Formula  Space group  Method  Result
In4AlAs2Sb3  R3m  DFT-PBE  unit cell volume (hexagonal axes, 30 atoms) 972.4 Å³; volume per atom 32.41 Å³
orthorhombic O6 Si2 Ti1  C222  SevenNet-l3i5 (machine-learned potential)  unit cell volume 288.3 Å³; number of formula units Z 2
monoclinic Ag1 Cl6 Mn1 Na2  P2<sub>1</sub>/c  r2SCAN+U  cell volume V 446.0 Å³; number of atoms in the cell 20; volume per atom 22.30 Å³
tetragonal Al1 Cu4 Pd4  I4/mmm  DFT-r2SCAN  unit cell volume 238.9 Å³; number of formula units Z 2